First-principles data

Task: estimate the LAK result for Li4Hf3TiRh4Pb4 (P-43m).
Answer: unit-cell volume 280.8 Å³ and number of formula units Z 1

Q: What does DFT-r2SCAN give for YRu2SiC (Cmcm)?
A: The unit-cell volume is 298.8 Å³, the number of formula units Z is 4 and the volume per atom is 14.94 Å³.

Task: estimate the DFT-r2SCAN result for LaWN3 (R3m).
Answer: cell volume (hexagonal axes, 15 atoms) 195.8 Å³

Task: estimate the DFT-r2SCAN result for RbIr2F11 (Ibam).
Answer: unit cell volume (Z = 4) 1026 Å³ and volume per atom 18.32 Å³

Q: What does DFT-PBE give for D023 HfAl3 (I4/mmm)?
A: The unit-cell volume (Z = 4) is 275.0 Å³.

Q: What does DFT-PBEsol give for Ir3Sn7 (Im-3m)?
A: The unit cell volume (Z = 4) is 826.0 Å³.

Q: What does PET-MAD-S 1.6 (machine-learned potential) give for Ta3Ru3AgAl (Pmm2)?
A: The conventional cell volume is 126.0 Å³ and the number of atoms in the cell is 8.

Q: What does DFT-PBEsol give for FeCu2Ga4 (I4/mmm)?
A: The cell volume V is 192.2 Å³ and the number of atoms in the cell is 14.